Computed values

Bi2 Se3 [C2/m]
functional: HSE06 with spin–orbit coupling
σ_3/τ (undoped, 300 K): 2.1e-05 ×10¹⁸ per Ω m s
σ_3/τ (undoped, 600 K): 0.014 ×10¹⁸ per Ω m s
σ_3/τ (undoped, 900 K): 0.16 ×10¹⁸ per Ω m s